Calculated properties

## Ga2AlN2As (Imm2, orthorhombic), indium atom occupying an aluminum lattice site, sublattice concentration 1/5
r²SCAN+D4 results
density of states within about 0.4 eV of the Fermi level: 0.071 states/eV per atom

## Cs2Th2Se5 (Cmce, orthorhombic)
r²SCAN+rVV10 results
field gradient Vzz (Cs): -9.04 ×10²¹ V/m²
field gradient's asymmetry (Cs): 0.52
quadrupole coupling size (Cs): 0.749 MHz
highest NQR line (Cs): 0.156 MHz
field gradient Vzz (Th): -7.13 ×10²¹ V/m²
field gradient's asymmetry (Th): 0.30

## RbAgPuSe3 (Cmcm, orthorhombic)
r²SCAN+rVV10 results
distance to the next valence band of its spin: 0.17 eV

## Sr2CaAu4Ga3 (P-4m2, tetragonal)
r2SCAN meta-GGA results
field gradient Vzz (Sr): 2.29 ×10²¹ V/m²
field gradient's asymmetry (Sr): 0.11
quadrupole coupling size (Sr): 16.9 MHz
highest NQR line (Sr): 2.81 MHz
field gradient Vzz (Ca): 2.11 ×10²¹ V/m²
field gradient's asymmetry (Ca): 0.00